DFT results

At the self-consistent phonons (a learned potential corrected by r²SCAN+rVV10, on DFT's structure as the potential relaxed it when warm) level, As₂Sr (#14) (temperature: 300) shows a lowest static phonon frequency in the supercell at room temperature (SCPH, r2SCAN-corrected potential) of 16 cm-1, a lowest cell-doubling ω_static (SCPH, 300 K, r2SCAN-corrected MLP) of 16 cm-1, a static frequency of the lowest Γ-point optical phonon at room temperature from SCPH with an r2SCAN-corrected potential of 19 cm-1, a SCPH static frequency of the lowest Γ-point optical mode (if polar) at room temperature with an r2SCAN-corrected MLIP of 19 cm-1, a σ^A (300 K, SCPH, r²SCAN+rVV10-corrected ML potential) of 0.26 and a vibrational free energy at room temperature from SCPH with an r2SCAN-corrected potential of -47.0 meV atom⁻¹.
At the self-consistent phonons (a learned potential corrected by r²SCAN, on DFT's structure as the potential relaxed it when warm) level, N₄Sc₅Zr (#12) (temperature: 300) shows a lowest static phonon frequency in the supercell at room temperature (SCPH, r2SCAN-corrected potential) of 71 cm-1, a lowest cell-doubling ω_static (SCPH, 300 K, r2SCAN-corrected MLP) of 71 cm-1, a static frequency of the lowest Γ-point optical phonon at room temperature from SCPH with an r2SCAN-corrected potential of 178 cm-1, a lattice anharmonicity σ for thermal plus zero-point displacements at room temperature by SCPH with an r2SCAN-corrected machine-learning force field of 0.16, a volume at room temperature from SCPH with an r2SCAN-corrected machine-learned potential of 14.26 Å³ per atom and a vibrational free energy at room temperature from SCPH with an r2SCAN-corrected potential of 38.3 meV atom⁻¹.